DFT results

Compound & Space group & Method & Result \\
\hline
monoclinic BaPu(PO$_{4}$)$_{2}$ & C2/m, no. 12 & r2SCAN+U & occupation n_5p per Ba atom 6.0; occupied Ba 5p band centre relative to the VBM -10.31 eV; occupation n_6d per Pu atom 1.3; occupied Pu 6d band centre relative to the VBM -4.10 eV; occupation n_5f per Pu atom 4.7; occupied Pu 5f band centre relative to the VBM -1.46 eV \\
monoclinic C$_{14}$H$_{12}$Fe$_{2}$N$_{2}$O$_{6}$ & P2$_{1}$/c, no. 14 & r2SCAN+rVV10 & electron effective mass m* 7.60 mₑ \\